DFT results

chalcopyrite ZnGeP2 (space group I-42d); HSE06; minimum direct CB1–CB2 splitting near the CBM (HSE06, up to 5 eV) 0.00 eV